We ran r²SCAN on Mg4Ir4GaP (space group C2) and found that its magnetic moment per atom is 0.0 Bohr magnetons per atom.
When TlVO2(TeO3) (space group Pna21) is calculated with r²SCAN, the enthalpy of formation is -1.7 eV atom⁻¹.
We ran LDA on tetragonal PtS (platinous sulfide) (space group P4_2/mmc) and found that its calculated minimum direct band gap is 0.484 eV. In the lab, PtS (P42/mmc) shows a band gap of 0.64 eV (thermal gap).
We ran r²SCAN on orthorhombic ScOF (scandium oxide fluoride) (space group Fddd) and found that its incompressibility is 165 GPa.